When a neutral Pt vacancy (site 4 of 5) in HfMn3Pt12 (P4/mmm) (32-atom cell) is calculated with DFT-r2SCAN, the average DOS within approximately ±0.4 eV of the Fermi level is 0.629 states/eV per atom, the degree of spin polarisation around EF is 15.25 %, the net spin magnetisation per cell is 27.52 μ_B and the largest atomic spin magnetic moment is 4.211 μ_B. When CoRu3Pd4Si4 (I-42m) is calculated with r²SCAN+rVV10, the average DOS within approximately ±0.4 eV of the Fermi level is 0.675 states/eV per atom, the degree of spin polarisation around EF is -22.78 % and the largest atomic spin magnetic moment is 1.433 μ_B. We ran DFT (LDA) on a neutral N vacancy in Ca9In3N2 (P-3m1) (28-atom cell) and found that its average DOS within approximately ±0.4 eV of the Fermi level is 0.846 states/eV per atom. We ran LDA+SOC on Mn3PtPdNi7 (Pmmm) (at 3 GPa) and found that its average DOS within approximately ±0.4 eV of the Fermi level is 1.198 states/eV per atom, its largest atomic spin magnetic moment is 3.038 μ_B and its largest magnitude of the atomic orbital moment μL is 0.033 μ_B. We ran BLYP on Cr2NbVO8 (Pmmm) (on the lattice of Ti2NbVO8) and found that its average DOS within approximately ±0.4 eV of the Fermi level is 0.394 states/eV per atom, its degree of spin polarisation around EF is 91.44 % and its largest atomic spin magnetic moment is 2.612 μ_B. When cementite (Fe3C) (Pnma) is calculated with DFT-HSE06, the average DOS within approximately ±0.4 eV of the Fermi level is 0.369 states/eV per atom, the degree of spin polarisation around EF is -22.98 % and the largest atomic spin magnetic moment is 3.017 μ_B. When Ge substituting for Al (14-fold site) in V2Al3 (C2/m) (5.56% Ge) is calculated with DFT-PBEsol (remark: doubtful: the average over energy may be far from the value at the Fermi level itself, and can even change the other way), the average DOS within approximately ±0.4 eV of the Fermi level is 0.488 states/eV per atom. When Ti2RuSi2 (C2/m) is calculated with DFT-PBEsol (remark: doubtful: the average over energy may be far from the value at the Fermi level itself, and can even change the other way), the average DOS within approximately ±0.4 eV of the Fermi level is 0.712 states/eV per atom. We ran r²SCAN-L on a neutral La-on-Mg antisite in MgLa2Y (P4mm) (32-atom cell) and found that its average DOS within approximately ±0.4 eV of the Fermi level is 1.375 states/eV per atom. When a substitutional chlorine impurity at the selenium site (next to 3 Cr and 1 Cu) in SnCuCr4Se8 (I-4m2) (1 in 16) is calculated with DFT-PBEsol, the average DOS within approximately ±0.4 eV of the Fermi level is 0.267 states/eV per atom, the degree of spin polarisation around EF is 44.67 %, the net spin magnetisation per cell is 23.58 μ_B and the largest atomic spin magnetic moment is 2.955 μ_B. When In substituting for Sn in MgCo2Sn (P4/mmm) (1 in 8) is calculated with DFT-PBEsol, the average DOS within approximately ±0.4 eV of the Fermi level is 0.685 states/eV per atom, the degree of spin polarisation around EF is -0.50 %, the net spin magnetisation per cell is 1.118 μ_B and the largest atomic spin magnetic moment is 0.082 μ_B. We ran DFT (LDA) on a neutral Pt-on-In antisite in Pt6AgIn (P4/mmm) (32-atom cell) and found that its average DOS within approximately ±0.4 eV of the Fermi level is 0.918 states/eV per atom. We ran DFT-r2SCAN on Co3PtNi2 (I4_1/amd) (+2.4% biaxial strain in the (001) plane, other dimensions held) and found that its average DOS within approximately ±0.4 eV of the Fermi level is 0.852 states/eV per atom, its degree of spin polarisation around EF is -69.65 % and its largest atomic spin magnetic moment is 2.027 μ_B. We ran r²SCAN+D3(BJ) on a substitutional vanadium impurity at the zirconium site in ordered Zr0.5Ti0.5Se2 (P2/m) (1 in 4) and found that its average DOS within approximately ±0.4 eV of the Fermi level is 0.250 states/eV per atom, its degree of spin polarisation around EF is 42.08 %, its net spin magnetisation per cell is 1.449 μ_B and its largest atomic spin magnetic moment is 1.528 μ_B. When Hf2ZrSnS7Te (Pm) (2 + 2 superlattice) is calculated with rev-vdW-DF2, the average DOS within approximately ±0.4 eV of the Fermi level is 0.125 states/eV per atom. We ran WC on Au12Cu3Zn (P4/mmm) (remark: doubtful) and found that its average DOS within approximately ±0.4 eV of the Fermi level is 0.325 states/eV per atom. When Rh3Co13 (P-6m2) is calculated with DFT-PBEsol, the average DOS within approximately ±0.4 eV of the Fermi level is 1.181 states/eV per atom, the degree of spin polarisation around EF is -34.21 % and the largest atomic spin magnetic moment is 1.757 μ_B. We ran DFT-PBEsol on Ti6HfAl (P-6m2) (1 + 1 superlattice) and found that its average DOS within approximately ±0.4 eV of the Fermi level is 1.121 states/eV per atom. When Mg2Hg2Zn3CuS8 (Pm) (on the lattice of Mg2Hg2Zn3CdS8) is calculated with LAK, the average DOS within approximately ±0.4 eV of the Fermi level is 0.324 states/eV per atom. When Cu3VSe4 (Imm2) is calculated with DFT-PBEsol, the average DOS within approximately ±0.4 eV of the Fermi level is 0.435 states/eV per atom. When W2MoReS8 (Imm2) is calculated with BEEF-vdW, the average DOS within approximately ±0.4 eV of the Fermi level is 0.251 states/eV per atom. We ran DFT-HSE06 on a neutral Mg vacancy (site 2 of 2) in Mg4Ta3TiN8 (R-3m) (32-atom cell) and found that its average DOS within approximately ±0.4 eV of the Fermi level is 0.203 states/eV per atom. When In substituting for Pd in PtPd3Al3Ge (R3) (1 in 12) is calculated with DFT-HSE06, the average DOS within approximately ±0.4 eV of the Fermi level is 0.254 states/eV per atom. When Nb3Te4 (P6_3/m) is calculated with r²SCAN-L, the average DOS within approximately ±0.4 eV of the Fermi level is 0.448 states/eV per atom. When Ti2SbTe2 (R-3m) is calculated with vdW-DF-C09, the average DOS within approximately ±0.4 eV of the Fermi level is 0.788 states/eV per atom. When La6Zn17GaIn6 (C2) is calculated with r²SCAN+SOC, the average DOS within approximately ±0.4 eV of the Fermi level is 0.403 states/eV per atom. When NbTe2 (Pa-3) is calculated with DFT (LDA), the average DOS within approximately ±0.4 eV of the Fermi level is 1.362 states/eV per atom. We ran DFT-HSE06 on Ta3MoSi2C6 (P3m1) and found that its average DOS within approximately ±0.4 eV of the Fermi level is 0.304 states/eV per atom. When HfMoSn2Se8 (C2/m) is calculated with DFT (LDA) (remark: not the ground state), the average DOS within approximately ±0.4 eV of the Fermi level is 0.521 states/eV per atom, the degree of spin polarisation around EF is 2.23 % and the largest atomic spin magnetic moment is 0.158 μ_B. We ran DFT-PBEsol on Ti3Sn (Pm-3m) and found that its average DOS within approximately ±0.4 eV of the Fermi level is 1.466 states/eV per atom. We ran DFT-HSE06 on a neutral Zn vacancy in Y4ZnN3 (P63/mmc) (48-atom cell) and found that its average DOS within approximately ±0.4 eV of the Fermi level is 0.296 states/eV per atom. We ran DFT-r2SCAN on Au4Ag2Li3 (C2/m) and found that its average DOS within approximately ±0.4 eV of the Fermi level is 0.237 states/eV per atom.